Calculated properties

With r²SCAN, we obtain for La6ON5 (C2/m) a unit cell volume (24 atoms) of 440.4 Å³.
With r²SCAN, we obtain for GaB3N3As (R3m) a unit cell volume (hexagonal axes) of 220.0 Å³ and a number of formula units Z of 3.